Calculations on Pd7Pt2Ga2 (Imm2) with r²SCAN yield a mean Bader basin volume (Pd) of 15.6 Å³, a mean Bader basin volume (Pt) of 17.7 Å³ and a mean Bader basin volume (Ga) of 11.1 Å³.